{"formula": "monoclinic NiP2", "sg": "C2/c", "xc": "r2SCAN", "energy above the hull (EAH) [meV atom⁻¹]": 20, "E_coh [eV per atom]": 4.22, "crystal density [g/cm^3]": 4.55, "measured": "density 4.62 g/cm³"}
{"formula": "C16H12FNO5S", "sg": "P-1", "xc": "r²SCAN+rVV10", "energy above the hull (EAH) [meV atom⁻¹]": 297, "E_coh [eV per atom]": 5.12, "crystal density [g/cm^3]": 1.57}
{"formula": "KRb2Cl3", "sg": "Immm", "xc": "r²SCAN+rVV10", "energy above the hull (EAH) [meV atom⁻¹]": 8, "E_coh [eV per atom]": 3.36, "crystal density [g/cm^3]": 2.61}
{"formula": "HgBiKS3", "sg": "P2_1/m", "xc": "r²SCAN+rVV10", "energy above the hull (EAH) [meV atom⁻¹]": 67, "E_coh [eV per atom]": 2.89, "crystal density [g/cm^3]": 5.35, "DFT+SOC formation energy [eV per atom]": -0.600}
{"formula": "Mo2MgAg4Te8O24", "sg": "P1", "xc": "r²SCAN+U", "energy above the hull (EAH) [meV atom⁻¹]": 60, "crystal density [g/cm^3]": 5.99, "DFT+SOC formation energy [eV per atom]": -1.233}
{"formula": "Bi7Cs3Se12", "sg": "Cm", "xc": "r²SCAN+rVV10", "energy above the hull (EAH) [meV atom⁻¹]": 3, "E_coh [eV per atom]": 3.12, "crystal density [g/cm^3]": 6.43, "DFT+SOC formation energy [eV per atom]": -0.638}
{"formula": "CoBaLiF6", "sg": "P2_1/c", "xc": "r²SCAN+U", "energy above the hull (EAH) [meV atom⁻¹]": 2, "crystal density [g/cm^3]": 4.46}
{"formula": "C15H8Cl5NO", "sg": "P-1", "xc": "r²SCAN+rVV10", "energy above the hull (EAH) [meV atom⁻¹]": 319, "E_coh [eV per atom]": 5.01, "crystal density [g/cm^3]": 1.75}